According to HSE06 + spin-orbit coupling, p-type conduction in tetragonal tungsten oxytetrachloride in I4 (remark: The holes are so heavy that they may hop rather than move in bands, which the calculation assumes) has a maximum power factor divided by relaxation time at room temperature of 11 ×10¹⁰ W/(m K² s), a maximum power factor divided by relaxation time at 600 K of 10 ×10¹⁰ W/(m K² s) and a maximum power factor divided by relaxation time at 900 K of 13 ×10¹⁰ W/(m K² s). According to r2SCAN meta-GGA, hexagonal Al1 La3 S7 V1 in P6₃ has a mean atomic volume of 23 Å3/atom. According to r2SCAN+rVV10, triclinic C₆H₁₁NO₂ in P1̄ has a N 2p orbital occupancy per atom of 3.9 and a centroid of the occupied N 2p PDOS (E_VBM = 0) of -6.77 eV. According to r2SCAN+rVV10 shifted to the HSE06 gap, monoclinic Cd3 F8 In2 in C2/m has a RI (long-wavelength limit) of 1.78, a high-frequency dielectric constant ε∞ of 3.16, a RI at 589 nm of 1.88, a zero-frequency electronic birefringence Δn(0) of 0.032, a birefringence value (Δn) at λ = 589 nm of 0.037 and a direct absorption edge (α = 1 μm⁻¹) of 2.76 eV. According to r2SCAN meta-GGA, rhombohedral Ni3 Zn4 in R3̄m has a CIELAB lightness L* of 78, an a* value of 3, a CIELAB b* of 11 and a chroma in the CIE L*a*b* colour space of 12. At the r2SCAN with HSE06 band edges level, Mg at the In position in tetragonal Al1 In1 N2 in I4̄2d (remark: further charges may be stable) shows a zero-phonon energy for electron capture at a centre of charge 0 of 1.94 eV, a lattice relaxation energy for electron capture by the 0 charge state of 0.58 eV, an avg. phonon energy (e⁻ capture at q = 0) of 61 meV, a Huang–Rhys factor S (lower bound, electron capture, q = 0) of 9.5, a classical activation energy for non-radiative electron capture by a centre of charge 0 of 0.81 eV and an emission peak energy for radiative electron capture in charge state 0 of 1.37 eV. At the rVV10 level, rhombohedral Al1 Ga1 I6 Sn1 in R3 (+0.5% uniaxial deformation along [11̄00]) shows a lowest Γ-point phonon frequency excluding acoustic modes (imaginary reported as negative) of 26.12 cm⁻¹. At the r2SCAN meta-GGA level, orthorhombic Cu5 Rh1 Zr6 in Cmmm shows an average volume of zirconium atoms by Bader partitioning of 15.3 Å^3, an average volume of rhodium atoms by Bader partitioning of 23.9 Å^3 and an average volume of copper atoms by Bader partitioning of 18.5 Å^3. At the GGA-PBEsol level, monoclinic Ag1 Cl3 Pb1 in Pm shows a formation energy from the elements of -0.9 eV atom⁻¹. At the PBEsol+D3 level, orthorhombic Cd4 S1 Se1 Te2 in Amm2 (remark: doubtful: it includes the strain energy of another functional's geometry) shows an energy relative to the ordered Pmm2 structure of 2.384 meV atom⁻¹. At the r2SCAN+rVV10 level, a-SiS (remark: a learned potential made the glass; this method failed its lab check; its conductivities tend to be low) shows an Allen–Feldman κ at 600 K of 0.357 W/mK. According to r2SCAN meta-GGA, Zr3Ru4Zn in P4/mmm has a plasma frequency of 4.92 eV, a root mean square (RMS) electron velocity on the Fermi surface of 6.23 ×10⁵ m/s, a resistivity–mean free path product (ρλ) of 13.4 ×10⁻¹⁶ Ω m², a smallest intraband plasma frequency of 4.33 eV, a largest principal value of ωp of 5.19 eV and a resistivity × MFP along the best axis of 12.1 ×10⁻¹⁶ Ω m². According to r2SCAN+rVV10, C8H9BrOS in P-1 has a first-neighbor distance r(C–H) of 1.08 Å, a smallest carbon–carbon separation d_min of 1.33 Å, a first-neighbor distance r(C–O) of 1.44 Å, a first-neighbor distance r(C–S) of 1.83 Å and a first-neighbor distance r(C–Br) of 1.98 Å. According to TASK, trigonal C6 Si3 Ti2 W1 in P3m1 (at the lattice parameters of Hf₂WSi₃C₆) has a mean density of states in a window of roughly ±0.4 eV centred on EF of 0.193 states/eV per atom. At the HSE06 with r2SCAN's spin-orbit shift level, a MoTeSe/SnS₂ van der Waals heterostructure shows a calculated Eg(SnS₂) of 2.457 eV and a calculated Eg(MoTeSe) of 1.592 eV. At the r2SCAN meta-GGA level, tetragonal As2 In1 Pd7 in I4/mmm shows a formation energy from the elements of -0.5 eV atom⁻¹. At the HSE06 + spin-orbit coupling level, orthorhombic As1 Cd1 P1 in I2₁2₁2₁ shows a ni(600 K) of 5.1e+14 cm⁻³ and a ni(900 K) of 4.3e+16 cm⁻³. At the r2SCAN+rVV10 level, monoclinic C₁₄H₁₆N₂O₂ in C2/c shows an average volume of carbon atoms by Bader partitioning of 10.3 Å^3, an average volume of hydrogen atoms by Bader partitioning of 5.6 Å^3, an average volume of oxygen atoms by Bader partitioning of 12.6 Å^3 and an average volume of nitrogen atoms by Bader partitioning of 16.0 Å^3. According to r2SCAN meta-GGA, rhombohedral As2 Cu3 K2 Rb1 in R3̄m has an elastic constant C13 of 19.85 GPa, an elastic constant C33 of 49.47 GPa, an elastic constant C44 of 18.60 GPa, a Hill-averaged Poisson ratio of 0.278, an isotropic aggregate VP of 3.316 km/s and a transverse sound velocity vt of the polycrystalline aggregate of 1.838 km/s. According to HSE06 hybrid DFT, monoclinic Ba1 O12 Ti6 in C2/m has a max abs(m) in Ti atomic spheres of 0.33 μ_B. At the r2SCAN+rVV10 shifted to the HSE06 gap level, orthorhombic CH₈BN in Pnma shows a direct absorption edge (α = 1 μm⁻¹) of 7.84 eV, a calculated onset–gap separation (E_onset − E_gap) of 0.13 eV, a direct absorption edge (α = 10 μm⁻¹) of 8.50 eV, an α_direct at λ = 589 nm of 0.00 per μm and a η_max of an ideal 0.5 μm thick solar cell (direct transitions only) of 0.0 %. At the r2SCAN meta-GGA level, cubic La1 O12 Ta4 in Im3̄m (remark: metallic, and in good metals electrons carry most of the heat) shows a B/G of 1.84, a longitudinal sound velocity of 7.20 km/s, a speed of sound (transverse waves) of 4.04 km/s, a Debye velocity of 4.50 km/s, a T_Debye of 550 K and an amorphous limit of the lattice thermal conductivity of 1.4 W/mK. At the r2SCAN+rVV10 level, tetragonal Cs1 F1 H1 in I4/mmm shows an electron density-of-states effective mass of 1.3 m₀, a conduction-band effective DOS at room temperature of 3.7e+19 cm⁻³, a ΔE to next CB of 0.37 eV, an effective hole mass of 2.5 m₀, a hole DOS effective mass of 9.5 m₀ and a 300 K effective density of valence-band states NV of 7.4e+20 cm⁻³. At the PET-MAD-S 1.6 (machine-learned potential) level, tetragonal Be1 Hg1 P4 Si2 in I4̄ shows a mean atomic volume of 19 Å3/atom. According to r2SCAN meta-GGA, tetragonal Au2 Pt1 Sc3 in P4/mmm has a plasma frequency of 5.55 eV, a root mean square (RMS) electron velocity on the Fermi surface of 6.13 ×10⁵ m/s, a resistivity–mean free path product (ρλ) of 10.3 ×10⁻¹⁶ Ω m², a smallest intraband plasma frequency of 4.37 eV, a largest principal value of ωp of 6.06 eV and a resistivity × MFP along the best axis of 9.07 ×10⁻¹⁶ Ω m². According to r2SCAN meta-GGA, tetragonal Fe1 Mn1 Pt6 in P4/mmm has a CIELAB lightness L* of 85, an a* value of 0.00, a CIELAB b* of 4 and a chroma in the CIE L*a*b* colour space of 4. At the r2SCAN+SOC level, cubic Co1 Ge1 Pt1 in F4̄3m shows a mean density of states in a window of roughly ±0.2 eV centred on EF of 0.509 states/eV per atom. At the r2SCAN meta-GGA level, Ruddlesden–Popper Nd₂Ti₂O₅S₂ (300 K) shows a phonon frequency below which 50% of the heat is carried of 79 cm⁻¹ and a phonon frequency below which 90% of the heat is carried of 309 cm⁻¹. Experimentally, InP (F-43m) has a density of 4.787 g/cm³ (300 K) and a cohesive energy of 630 kJ/mol, or 3.26 eV per atom (heats of formation). At the r2SCAN+rVV10 level, WZ indium phosphide shows a D_calc of 4.75 g/cm³, an energy relative to competing phases of -245 meV atom⁻¹ and a cohesive energy of 3.44 eV atom⁻¹. At the r2SCAN meta-GGA level, Sc4Ru2CuSn in R-3m shows a first-neighbor distance r(Sc–Cu) of 2.69 Å, a first-neighbor distance r(Sc–Ru) of 2.76 Å and a first-neighbor distance r(Sc–Sn) of 2.91 Å. According to r2SCAN meta-GGA, monoclinic Ba2 N4 Si1 Zn2 in C2/c has a formation energy from the elements of -0.8 eV atom⁻¹. According to r2SCAN+rVV10, SrLa2Te4 in Imma has an electron effective mass along b of 0.33 m₀, an electron effective mass along [100] of 0.33 m₀ and an electron effective mass along c of 1.7 m₀.